{"compound": "TiV₂Rh₉", "space_group": "P3̄m1", "method": "PET-OMAD-S (machine-learned potential)", "remark": "without LO-TO splitting", "highest phonon wavenumber at q = 0 (without LO–TO splitting) [1/cm]": 269}
{"compound": "In4Sb3Se", "space_group": "I-42m", "system": "neutral Se vacancy, 32-atom cell", "method": "DFT-r2SCAN", "average outward relaxation of the first-neighbor shell around the defect [Å]": -0.659, "maximum host-atom displacement Δr_max [Å]": 0.681}
{"compound": "Ir₂PdZn₈", "space_group": "Cmmm", "method": "DFT-r2SCAN", "mean Bader effective charge Q_B of Ir [e]": -1.04, "mean Bader effective charge Q_B of Pd [e]": -0.85, "mean Bader effective charge Q_B of Zn [e]": 0.37}
{"compound": "ZrTaNb2", "space_group": "P4/mmm", "method": "TPSS", "near-Fermi-level density of states (DOS, window half-width ≈ 0.4 eV) [states/eV per atom]": 1.498}
{"compound": "La3Rh2In3", "space_group": "C2/m", "method": "DFT-r2SCAN", "Fermi-level density of states [per eV per atom]": 0.49}
{"compound": "SrNi2Rh", "space_group": "Pmmn", "method": "DFT-r2SCAN", "nearest-neighbour Ni–Rh distance [Å]": 2.41, "nearest-neighbour Sr–Ni distance [Å]": 2.95}
{"compound": "Rb₂TlAs", "space_group": "P2₁/m", "method": "r²SCAN+rVV10", "dE_g/dP [meV/GPa]": 31.3, "calculated volumetric deformation potential of the energy gap [eV]": -0.51, "calculated dE_g^dir/d ln V [eV]": -0.52, "inverse volume compressibility [GPa]": 16.3}
{"compound": "Cu₂MgCl₄", "space_group": "P4̄2m", "method": "DFT-PBEsol", "lowest optical phonon frequency at Γ (imaginary shown as negative) [1/cm]": 43.08, "mean high-frequency relative permittivity": 3.721, "direction-averaged n(0)": 1.929, "signed birefringence (n_ε − n_ω)": -0.062}
{"compound": "Li3Nb2VO6", "space_group": "Cmcm", "system": "(001) surface", "method": "DFT-r2SCAN", "E_vac − E_VBM [eV]": 1.46}
{"compound": "chalcopyrite ZnSiAs2", "space_group": "I-42d", "method": "DFT-r2SCAN", "bulk modulus B_0 [GPa]": 77}
{"compound": "Ti₂Au₃", "space_group": "P4/nmm", "method": "MACE-MPA-0 (machine-learned potential)", "formation energy per atom [eV atom⁻¹]": -0.41}
{"compound": "RbKZrF₆", "space_group": "P312", "method": "DFT-r2SCAN", "V/N [Å³ per atom]": 20.9}
{"compound": "La₂CuScS₅", "space_group": "Cmc2₁", "method": "r²SCAN shifted to the HSE06 gap", "calculated energy difference ΔE (absorption onset minus band gap) [eV]": 0.40, "E_onset (direct absorption, α = 10/μm) [eV]": 1.44, "direct absorption coefficient at 589 nm [per μm]": 5.5, "ideal solar cell efficiency η (thickness L = 0.5 μm, direct absorption) [%]": 21.5}
{"compound": "Fe2Pt3Mn2", "space_group": "C2/m", "method": "MACE-MPA-0 (machine-learned potential)", "remark": "not the ground state", "bulk modulus B_0 [GPa]": 166}
{"compound": "K3YNp2S6", "space_group": "C2/m", "method": "r²SCAN+rVV10", "calculated smallest valence-to-conduction band separation at the same k-point [eV]": 0.86}
{"compound": "CaCuSn", "space_group": "P4/nmm", "method": "HISS", "near-Fermi-level density of states (DOS, window half-width ≈ 0.2 eV) [states/eV per atom]": 0.416}
{"compound": "Rh2PtSn2", "space_group": "Cmc21", "system": "119Sn Mössbauer spectrum", "method": "DFT-r2SCAN", "average Mössbauer isomer shift (IS) referenced to CaSnO₃ or SnO₂ [mm/s]": 1.51}
{"compound": "K₂PoBr₆", "space_group": "P2₁/c", "method": "r²SCAN+rVV10", "distance to the convex hull [meV atom⁻¹]": 0.0, "cohesive energy [eV atom⁻¹]": 2.70, "theoretical density [g/cm3]": 4.17, "formation energy E_f calculated with spin–orbit coupling (SOC) [eV atom⁻¹]": -1.181}
{"compound": "La₂Hf", "space_group": "Immm", "method": "MS0", "V/N [Å³ per atom]": 29.3}
{"compound": "PbGa₂Se₂S₂", "space_group": "Cccm", "method": "r²SCAN+rVV10", "principal EFG component V_zz at the Se site [×10²¹ V/m²]": -13.7, "η of the EFG at Se": 0.75, "principal EFG component V_zz at the S site [×10²¹ V/m²]": -6.81, "η of the EFG at S": 0.84, "abs(C_Q) for S [MHz]": 11.4, "highest nuclear quadrupole resonance frequency of sulfur [MHz]": 6.35}
{"compound": "Zn₃InGaO₆", "space_group": "R3m", "method": "DFT-r2SCAN", "largest linear electro-optic coefficient [pm/V]": 1.28, "maximum electro-optic figure of merit n³r [pm/V]": 10.6, "maximum n³r/ε with ε along the applied field [pm/V]": 0.93}
{"compound": "La₃NiPt₂In₃", "space_group": "P6̄2m", "method": "DFT-r2SCAN", "a-axis resistivity at 300 K [μΩ·cm]": 110, "resistivity parallel to c at 300 K [μΩ·cm]": 52}
{"compound": "cubic SrFeO₃", "method": "r²SCAN+rVV10", "V/N [Å³ per atom]": 11.1}
{"compound": "Sr₄CaSi₃", "space_group": "I4/mcm", "method": "DFT-r2SCAN", "perceptual lightness L*": 74, "CIE a*": -7, "b*": 1, "C*": 7}